Task: estimate the r2SCAN+rVV10 result for a GeS2(001) (P2_1/c)/Ge(111) (Fd-3m) stack.
Answer: work of separation (WoS) 0.388 J m⁻², shortest interatomic distance across the interface 2.31 angstrom and interfacial dipole energy 0.241 eV

Task: estimate the r2SCAN+rVV10 result for I-43m Li3NbO4(100) on P4/nmm TmOI(001).
Answer: work of separation (WoS) 0.26 J m⁻², shortest interatomic distance across the interface 3.49 angstrom and interfacial dipole energy 0.19 eV

Q: What does r2SCAN+rVV10 give for an Ag2BaGeS4(110) (I-42m)/NaRhO2(10-14) (R-3m) stack?
A: The work of separation (WoS) is 0.901 J m⁻², the shortest interatomic distance across the interface is 2.17 angstrom and the interfacial dipole energy is 0.138 eV.

Q: What does r2SCAN+rVV10 give for a NaI(100) (Fm-3m)/CsAu(110) (Pm-3m) stack?
A: The work of separation (WoS) is 0.252 J m⁻², the shortest interatomic distance across the interface is 3.10 angstrom and the interfacial dipole energy is 0.501 eV.

Task: estimate the r2SCAN+rVV10 result for an AgCl(100) (Fm-3m)/CdCN2(01-12) (R-3m) stack.
Answer: work of separation (WoS) 0.598 J m⁻², shortest interatomic distance across the interface 2.33 angstrom and interfacial dipole energy 0.285 eV

Q: What does r2SCAN+rVV10 give for a TiPtGe(110) (F-43m)/GeTe(110) (Fm-3m) stack?
A: The work of separation (WoS) is 2.08 J m⁻², the shortest interatomic distance across the interface is 2.52 angstrom and the interfacial dipole energy is -0.376 eV.

Q: What does r2SCAN+rVV10 give for a Na3OCl(110) (Pm-3m)/CuInS2(110) (I-42d) stack?
A: The work of separation (WoS) is 1.02 J m⁻², the shortest interatomic distance across the interface is 2.02 angstrom and the interfacial dipole energy is -2.65 eV.

Task: estimate the r2SCAN+rVV10 result for an Al(111) (Fm-3m)/Dy(0001) (P6_3/mmc) stack.
Answer: work of separation (WoS) 2.66 J m⁻², shortest interatomic distance across the interface 2.91 angstrom and Φ(Al) − Φ(Dy) 0.70 eV

Task: estimate the r2SCAN+rVV10 result for a KBr(100) (Fm-3m)/LuN(100) (Fm-3m) stack.
Answer: work of separation (WoS) 0.330 J m⁻², shortest interatomic distance across the interface 3.18 angstrom and interfacial dipole energy -0.956 eV

Q: What does r2SCAN+rVV10 give for a Sr2Ta2O7(010) (Cmcm)/Ge(110) (Fd-3m) stack?
A: The work of separation (WoS) is 0.68 J m⁻², the shortest interatomic distance across the interface is 2.10 angstrom and the interfacial dipole energy is -1.47 eV.

Task: estimate the r2SCAN+rVV10 result for a Co(111) (Fm-3m)/SrHBr(001) (P4/nmm) stack (remark: this method failed a lab check: work of separation).
Answer: work of separation (WoS) 0.43 J m⁻²

Task: estimate the r2SCAN+rVV10 result for C2/c LaNbO4(110) on P4/nmm Ba2OTe(001).
Answer: work of separation (WoS) 0.74 J m⁻², shortest interatomic distance across the interface 2.64 angstrom and interfacial dipole energy -0.46 eV

Task: estimate the r2SCAN+rVV10 result for a CaSe(100) (Fm-3m)/GeSe(100) (Pnma) stack.
Answer: work of separation (WoS) 0.40 J m⁻², shortest interatomic distance across the interface 3.17 angstrom and interfacial dipole energy -0.44 eV

Task: estimate the r2SCAN+rVV10 result for a CrN(100) (Fm-3m)/AgGaS2(101) (I-42d) stack.
Answer: work of separation (WoS) 1.12 J m⁻², shortest interatomic distance across the interface 1.99 angstrom and interfacial dipole energy -1.37 eV

Task: estimate the r2SCAN+rVV10 result for a ScF3(100) (Pm-3m)/PrSF(001) (P4/nmm) stack.
Answer: work of separation (WoS) 0.83 J m⁻², shortest interatomic distance across the interface 2.24 angstrom and interfacial dipole energy 1.79 eV

Task: estimate the r2SCAN+rVV10 result for R-3c InBO3(10-11) on Pnna SnWO4(010).
Answer: work of separation (WoS) 0.687 J m⁻², shortest interatomic distance across the interface 2.10 angstrom and interfacial dipole energy 0.346 eV